Computed values

* Sr3AgSbO6 (R-3c): DFT (r2SCAN) ⟨q_Bader⟩(Ag) 0.52 e, ⟨q_Bader⟩(Sr) 1.61 e, ⟨q_Bader⟩(Sb) 2.94 e, ⟨q_Bader⟩(O) -1.38 e
* ScV₂Ru₃ (P4/mmm): DFT (r2SCAN) ⟨q_Bader⟩(Sc) 1.49 e, ⟨q_Bader⟩(V) 1.13 e, ⟨q_Bader⟩(Ru) -1.25 e
* Ca₂Cu₃ZnAl₄ (P4̄m2): DFT (r2SCAN) ⟨q_Bader⟩(Ca) 1.38 e, ⟨q_Bader⟩(Cu) -1.85 e, ⟨q_Bader⟩(Zn) -1.07 e, ⟨q_Bader⟩(Al) 0.96 e
* LiEu₂Si₃ (C2/m): DFT (r2SCAN) ⟨q_Bader⟩(Li) 0.84 e, ⟨q_Bader⟩(Eu) 1.27 e, ⟨q_Bader⟩(Si) -1.13 e
* Y₃NiAl₅ (P6̄2m): DFT (r2SCAN) ⟨q_Bader⟩(Y) 1.50 e, ⟨q_Bader⟩(Ni) -1.98 e, ⟨q_Bader⟩(Al) -0.50 e
* Ag₂CuNiF₆ (P2₁/c): r2SCAN+U ⟨q_Bader⟩(Ag) 0.80 e, ⟨q_Bader⟩(Cu) 1.44 e, ⟨q_Bader⟩(Ni) 1.50 e, ⟨q_Bader⟩(F) -0.76 e
* Ag₈GaAl₂ (C2/m): DFT (r2SCAN) ⟨q_Bader⟩(Ag) -0.29 e, ⟨q_Bader⟩(Ga) 0.26 e, ⟨q_Bader⟩(Al) 1.05 e
* ordered Ta₀.₅Nb₂.₅Rh (P4̄m2): DFT (r2SCAN) ⟨q_Bader⟩(Ta) 0.53 e, ⟨q_Bader⟩(Nb) 0.62 e, ⟨q_Bader⟩(Rh) -1.82 e
* Rh3GeBi2 (Cmc21): DFT (r2SCAN) ⟨q_Bader⟩(Rh) -0.43 e, ⟨q_Bader⟩(Ge) 0.37 e, ⟨q_Bader⟩(Bi) 0.46 e
* C₆H₁₃NO₃ (P1̄): r2SCAN+rVV10 ⟨q_Bader⟩(C) 0.54 e, ⟨q_Bader⟩(H) 0.12 e, ⟨q_Bader⟩(O) -1.23 e, ⟨q_Bader⟩(N) -1.17 e
* Bi₂MoO₆ (Pbca): DFT (r2SCAN) ⟨q_Bader⟩(Bi) 2.01 e, ⟨q_Bader⟩(Mo) 2.89 e, ⟨q_Bader⟩(O) -1.15 e
* In₂AlSbSe₆ (C2/c): r2SCAN+rVV10 ⟨q_Bader⟩(In) 1.13 e, ⟨q_Bader⟩(Al) 2.20 e, ⟨q_Bader⟩(Sb) 1.05 e, ⟨q_Bader⟩(Se) -0.92 e
* TlHgI (P4/nmm): r2SCAN+rVV10 ⟨q_Bader⟩(Tl) 0.57 e, ⟨q_Bader⟩(Hg) -0.02 e, ⟨q_Bader⟩(I) -0.54 e
* Fe₅Sn (C2/m): DFT (r2SCAN) ⟨q_Bader⟩(Fe) 0.01 e, ⟨q_Bader⟩(Sn) -0.06 e
* Ba₄HfRu₃O₁₂ (R3̄m): DFT (r2SCAN) ⟨q_Bader⟩(Ba) 1.62 e, ⟨q_Bader⟩(Hf) 2.65 e, ⟨q_Bader⟩(Ru) 1.74 e, ⟨q_Bader⟩(O) -1.19 e
* Sc5HfIr6 (Immm): DFT (r2SCAN) ⟨q_Bader⟩(Sc) 1.64 e, ⟨q_Bader⟩(Hf) 1.80 e, ⟨q_Bader⟩(Ir) -1.67 e
* Hf2Ru3Ga2 (C2/m): DFT (r2SCAN) ⟨q_Bader⟩(Hf) 1.62 e, ⟨q_Bader⟩(Ru) -1.12 e, ⟨q_Bader⟩(Ga) 0.06 e
* Mg₃IrIn₃ (P6₃/mmc): DFT (r2SCAN) ⟨q_Bader⟩(Mg) 1.51 e, ⟨q_Bader⟩(Ir) -3.57 e, ⟨q_Bader⟩(In) -0.32 e
* ScCm₂TaO₇ (Imma): DFT (r2SCAN) ⟨q_Bader⟩(Sc) 2.13 e, mean net Bader charge per curium atom 2.15 e, ⟨q_Bader⟩(Ta) 3.05 e, ⟨q_Bader⟩(O) -1.35 e
* Rb₂Li₂PaS₄ (C2/m): r2SCAN+rVV10 ⟨q_Bader⟩(Rb) 0.81 e, ⟨q_Bader⟩(Li) 0.87 e, ⟨q_Bader⟩(Pa) 2.22 e, ⟨q_Bader⟩(S) -1.39 e
* Rb₂FePu₃O₁₂ (C2/m): r2SCAN+U ⟨q_Bader⟩(Rb) 0.92 e, ⟨q_Bader⟩(Fe) 2.00 e, ⟨q_Bader⟩(Pu) 2.73 e, ⟨q_Bader⟩(O) -1.00 e
* Nb3Ru4Al (P4/mmm): DFT (r2SCAN) ⟨q_Bader⟩(Nb) 1.19 e, ⟨q_Bader⟩(Ru) -1.36 e, ⟨q_Bader⟩(Al) 1.86 e
* C₁₅H₁₃NO₄ (P1̄): r2SCAN+rVV10 ⟨q_Bader⟩(C) 0.18 e, ⟨q_Bader⟩(H) 0.27 e, ⟨q_Bader⟩(O) -1.23 e, ⟨q_Bader⟩(N) -1.35 e
* C₁₆H₁₆Se₄ (P2₁/c): r2SCAN+rVV10 ⟨q_Bader⟩(Se) 0.43 e
* BaFeAl₃ (Pm3̄m): DFT (r2SCAN) ⟨q_Bader⟩(Ba) 0.94 e, ⟨q_Bader⟩(Fe) -3.56 e, ⟨q_Bader⟩(Al) 0.87 e
* NbFe₄Ag (F4̄3m): DFT (r2SCAN) ⟨q_Bader⟩(Nb) 1.05 e, ⟨q_Bader⟩(Fe) -0.15 e, ⟨q_Bader⟩(Ag) -0.44 e
* TiV2Te6 (C2/m): r2SCAN+rVV10 ⟨q_Bader⟩(Ti) 1.45 e, ⟨q_Bader⟩(V) 1.13 e, ⟨q_Bader⟩(Te) -0.62 e
* KBiSnCl6 (P42nm): r2SCAN+rVV10 ⟨q_Bader⟩(K) 0.86 e, ⟨q_Bader⟩(Bi) 1.77 e, ⟨q_Bader⟩(Sn) 1.39 e, ⟨q_Bader⟩(Cl) -0.67 e
* NaYbP2S6 (P-1): DFT (r2SCAN) ⟨q_Bader⟩(Na) 0.89 e, ⟨q_Bader⟩(Yb) 1.87 e, ⟨q_Bader⟩(P) 1.39 e, ⟨q_Bader⟩(S) -0.92 e
* C₁₈H₂₄N₂O₄Pd (P1̄): r2SCAN+rVV10 ⟨q_Bader⟩(N) -1.26 e, ⟨q_Bader⟩(H) 0.06 e, ⟨q_Bader⟩(Pd) 0.90 e, ⟨q_Bader⟩(C) 0.28 e, ⟨q_Bader⟩(O) -1.22 e
* La₄NiRh₂ (Fdd2): DFT (r2SCAN) ⟨q_Bader⟩(La) 1.17 e, ⟨q_Bader⟩(Ni) -1.24 e, ⟨q_Bader⟩(Rh) -1.72 e
* TlCrO₄Br (C2/m): DFT (r2SCAN) ⟨q_Bader⟩(Tl) 1.61 e, ⟨q_Bader⟩(Cr) 2.22 e, ⟨q_Bader⟩(Br) -0.31 e, ⟨q_Bader⟩(O) -0.88 e